{"compound": "triclinic CuNiSe2", "space_group": "P-1", "method": "DFT (r2SCAN)", "resistivity × MFP, worst axis [×10⁻¹⁶ Ω m²]": 23.4}
{"compound": "CsLuTe3O8", "space_group": "R-3", "method": "DFT (r2SCAN)", "mean atoms-in-molecules (AIM) charge on Cs [e]": 0.89, "mean atoms-in-molecules (AIM) charge on Lu [e]": 2.30, "mean atoms-in-molecules (AIM) charge on Te [e]": 2.35, "mean atoms-in-molecules (AIM) charge on O [e]": -1.28}